| formula | symmetry | theory | non-polar reference's energy above the crystal [meV/atom] |
|---|---|---|---|
| orthorhombic BiInSn2S5 | Cmc2_1 | r2SCAN+rVV10 | 87.7 |